Calculated properties

## orthorhombic Nb2Pd3Se8 (Pbam), substitutional Ce impurity at the Pd site, site 4g at 0.14 0.28 0, in the growth that favours it most
r²SCAN with HSE06 band edges results
remark: further charges may be stable
formation energy with Fermi level in mid gap: 1.73 eV

## TaMoReS6 (Cm)
r²SCAN+D3(BJ) results
mean electron effective mass: 0.87 electron masses

## LaYGa2Al2 (P-3m1)
r2SCAN results
volume: 23.1 Å³ per atom

## La3UO6Cl3 (P63/m)
r2SCAN results
distance to the next valence band: 0.22 eV